Calculated properties

Within DFT-r2SCAN, WC-type TaC is found to have a total magnetic moment per atom of 0.3 μB per atom.